According to HSE06 hybrid DFT, an oxygen vacancy defect in rhombohedral Y6SeO12 [R-3] (Wyckoff position 18f (0.04, 0.18, 0.89)) (remark: further charges may be stable) has a (2+/0) defect level above the top of the valence band of 1.88 eV and a (2+/0) defect level below the bottom of the conduction band of 2.04 eV.

According to r²SCAN with HSE06 band edges, Fe on Be's site in BeCN2 [I-42d] has a (+/0) defect level above the top of the valence band of 1.73 eV, a (+/0) defect level below the bottom of the conduction band of 4.08 eV, a (0/-) defect level above the top of the valence band of 4.01 eV, a (0/-) defect level below the bottom of the conduction band of 1.80 eV, a (-/2-) defect level above the top of the valence band of 4.83 eV and a (-/2-) defect level below the bottom of the conduction band of 0.98 eV.

At the HSE06 hybrid DFT level, a silver vacancy defect in monoclinic Ag2In2Te3S [C2] shows a (0/-) defect level above the top of the valence band of 0.04 eV and a (0/-) defect level below the bottom of the conduction band of 1.02 eV.

At the r²SCAN with HSE06 band edges level, a zinc vacancy defect in orthorhombic indium gallium zinc oxide [Cmcm] shows a (2+/0) defect level above the top of the valence band of 0.27 eV, a (2+/0) defect level below the bottom of the conduction band of 2.47 eV, a (-/2-) defect level above the top of the valence band of 1.73 eV and a (-/2-) defect level below the bottom of the conduction band of 1.01 eV.

At the HSE06 hybrid DFT level, a fluorine vacancy defect in tetragonal tin(IV) fluoride [I4/mmm] (reduced coordinates (0, 0, 0.25), position 4e) shows a (+/0) defect level above the top of the valence band of 4.43 eV, a (+/0) defect level below the bottom of the conduction band of 1.24 eV, a (0/-) defect level above the top of the valence band of 4.58 eV and a (0/-) defect level below the bottom of the conduction band of 1.09 eV.

At the HSE06 hybrid DFT level, cobalt substituting for calcium in orthorhombic Ba2CaBi2 [Cmc2_1] shows a (0/-) defect level above the top of the valence band of 0.88 eV and a (0/-) defect level below the bottom of the conduction band of 0.49 eV.

According to r²SCAN with HSE06 band edges, fluorine substituting for sulfur in tetragonal Ag2MgSnS4 [P-42m] (remark: further charges may be stable) has a (+/-) defect level above the top of the valence band of 1.05 eV and a (+/-) defect level below the bottom of the conduction band of 0.54 eV.

At the HSE06 hybrid DFT level, Be on Ga's site next to Be on Ga's site in beta-Ga2O3 [C2/m] (remark: the host may rearrange around Be_Ga–Be_Ga(+1)) shows a (+/0) defect level above the top of the valence band of 0.89 eV and a (+/0) defect level below the bottom of the conduction band of 3.29 eV.

At the HSE06 hybrid DFT level, zirconium substituting for yttrium in cubic barium yttrium tantalate [Fm-3m] (remark: The perfect crystal gains by a distortion that a defect or a carrier set off in another calculation, so it is probably unstable at 0 K, and these numbers are for the undistorted form) shows a (+/0) defect level above the top of the valence band of 4.96 eV and a (+/0) defect level below the bottom of the conduction band of 0.00 eV.

At the PBE0 level, lanthanum substituting for hafnium complexed with lanthanum substituting for zirconium in HZO [Pc] (ordered alloy structure) shows a (0/2-) defect level above the top of the valence band of 1.54 eV.

According to PBE0, F on O's site next to a vacancy of In in bixbyite In2O3 [Ia-3] (remark: the host may rearrange around F_O–v_In(+2); the host may rearrange around F_O–v_In(+1)) has a (2+/+) defect level above the top of the valence band of 0.97 eV.

According to r²SCAN with HSE06 band edges, lanthanum substituting for calcium in perovskite calcium hafnium sulfide has a (+/0) defect level above the top of the valence band of 2.33 eV and a (+/0) defect level below the bottom of the conduction band of 0.01 eV.

According to r²SCAN+rVV10 with HSE06 band edges, oxygen substituting for chlorine in tetragonal gold(I) chloride [I4_1/amd] has a (0/-) defect level above the top of the valence band of 0.91 eV and a (0/-) defect level below the bottom of the conduction band of 1.24 eV.

According to r²SCAN with HSE06 band edges, a sulfur self-interstitial in magnesium scandium sulfide thiospinel has a (2+/+) defect level above the top of the valence band of 0.37 eV, a (2+/+) defect level below the bottom of the conduction band of 2.26 eV, a (+/0) defect level above the top of the valence band of 0.51 eV, a (+/0) defect level below the bottom of the conduction band of 2.13 eV, a (0/2-) defect level above the top of the valence band of 2.61 eV and a (0/2-) defect level below the bottom of the conduction band of 0.02 eV.

According to DD-RSH-CAM, a fluorine vacancy defect in rhombohedral cesium hexafluorobismuthate [R-3] has a (+/0) defect level above the top of the valence band of 5.35 eV, a (+/0) defect level below the bottom of the conduction band of 3.72 eV, a (0/-) defect level above the top of the valence band of 6.77 eV and a (0/-) defect level below the bottom of the conduction band of 2.30 eV.

According to HSE06 hybrid DFT, arsenic substituting for nitrogen in h-boron nitride [P6_3/mmc] (remark: further charges may be stable) has a (+/0) defect level above the top of the valence band of 0.59 eV, a (+/0) defect level below the bottom of the conduction band of 4.93 eV, a (0/-) defect level above the top of the valence band of 4.99 eV and a (0/-) defect level below the bottom of the conduction band of 0.53 eV.